Calculated properties

| crystal | space group | theory | optical dielectric constant (real part, 633 nm) | imaginary part of the dielectric function at 633 nm |
|---|---|---|---|---|
| Rh2GaSi | No. 123 | DFT-r2SCAN | -1.8 | 17 |
| Mg5Au | No. 63 | DFT-r2SCAN | -25 | 13 |
| BaPtBi | No. 74 | r²SCAN+rVV10 | 2.9 | 11 |
| Ta2VMo | No. 123 | DFT-r2SCAN | -0.57 | 18 |
| Ba2SnGe | No. 11 | DFT-r2SCAN | 10 | 15 |
| BaPt2Si2 | No. 12 | DFT-r2SCAN | 3.7 | 15 |
| Ca2Pt6SiB | No. 166 | DFT-r2SCAN | -0.01 | 20 |
| Rh5Ir | No. 123 | DFT-r2SCAN | -38 | 36 |
| La2GeSe | Pmmn | r²SCAN+rVV10 | 4.7 | 9.0 |
| Mg5Pd4Au | No. 123 | DFT-r2SCAN | -11 | 7.1 |
| Ca2Ru3Ir2B4 | Fmmm | DFT-r2SCAN | -1.8 | 11 |
| Mn3NiRh4 | Pmmm | DFT-r2SCAN | 0.60 | 32 |
| Sc8OsAg2 | C2/m | DFT-r2SCAN | 4.5 | 16 |
| YbPtIn | No. 189 | DFT-r2SCAN | -7.5 | 15 |
| Mg2GaAl9 | No. 123 | DFT-r2SCAN | -54 | 37 |
| Ir2SnSi2 | No. 139 | DFT-r2SCAN | -3.9 | 16 |